[r2SCAN+rVV10 with HSE06 band edges] P-62m CaP (10-10) grown on F-43m HfPdSn (110): valence-band edge of CaP above that of HfPdSn = -0.39 eV, conduction-band edge of CaP above that of HfPdSn = 0.05 eV
[CHGNet 0.3.0 (machine-learned potential)] TiTa2Nb3 in P4/mmm, #123, -1.5% [110] uniaxial strain: lowest optical phonon frequency at Γ (imaginary shown as negative) = 32.47 cm-1
[DFT (r2SCAN)] Zr2Ti2C3 in C2/m, #12: B_0 = 186 GPa
[DFT-PBEsol] TaPdSi in P-62m, #189: B_0 = 222 GPa
[rVV10] VSn4Se10 in C2/m, #12, two-dimensional crystal, 1L: cleaving energy = 0.40 J m-2
[r2SCAN+rVV10] InAlSnF6 in Cm, #8: Pugh's ratio B/G = 2.56, longitudinal acoustic velocity = 2.98 km s⁻¹, v_t = 1.51 km s⁻¹, average elastic wave velocity v_m = 1.69 km s⁻¹, characteristic Debye temperature Θ = 204 K, minimum lattice thermal conductivity κ_min = 0.55 W/(m K)
[r2SCAN+SOC] TaVGe in Fmmm, #69, using the TaNbGe cell parameters: theoretical band gap = 0.00 eV
[hybrid DFT (HSE06)] Rb3K2LiSb2 in R-3m, #166: B_0 = 13 GPa
[DFT (r2SCAN)] BiZnInS4 in Imma, #74: mean force-constant self-term for Bi = 123 N/m, mean force-constant self-term for Zn = 71 N/m, mean force-constant self-term for In = 104 N/m, mean force-constant self-term for S = 103 N/m
[DFT (r2SCAN)] CuMnAs in P4/nmm, -1% biaxial strain in the (001) plane (remark: not the ground state; doubtful: it relaxed to a cell whose proportions differ from the given one's by over 8%): lowest optical phonon frequency at Γ (imaginary shown as negative) = 73.43 cm-1
[hybrid DFT (HSE06)] SrSn2P2 in R-3m: theoretical band gap = 0.06 eV
[r2SCAN with HSE06 band edges] thortveitite (Sc2Si2O7) in C2/m, interstitial Sc (remark: further charges may be stable): PL FWHM (300 K, hole capture, initial charge +2) = 0.72 eV